Calculated properties

With MACE-MPA-0 (machine-learned potential), we obtain for a (100)-oriented surface of MgZr₂Sn (space group I4/mmm) (film thickness 4.3 Å) a surface energy γ of 1.2 J/m2.